## Mg3PdZn2 [P4/mmm, no. 123]
DFT-r2SCAN results
CIE 1976 lightness: 92
CIELAB a*: 4
CIELAB b*: 2
chroma in the CIE L*a*b* colour space: 4

## CuAl [P2_13, no. 198]
DFT-r2SCAN results
CIE 1976 lightness: 90
CIELAB a*: -1
CIELAB b*: 1
chroma in the CIE L*a*b* colour space: 1

## Rh2GeSi [Pmn2_1, no. 31]
DFT-r2SCAN results
CIE 1976 lightness: 75
CIELAB a*: -3
CIELAB b*: -1
chroma in the CIE L*a*b* colour space: 3

## Ca4ZrTa3N8 [R-3m, no. 166]
DFT-r2SCAN results
CIE 1976 lightness: 48
CIELAB a*: 4
CIELAB b*: -14
chroma in the CIE L*a*b* colour space: 15